DFT results

Q: What does r2SCAN + SOC give for La2CoAlO6 in R-3?
A: The valence spin splitting is 0.00 meV, the valence spin splitting coefficient α is 0.00 eV Å, the conduction spin splitting is 0.00 meV and the conduction spin splitting coefficient α is 0.00 eV Å.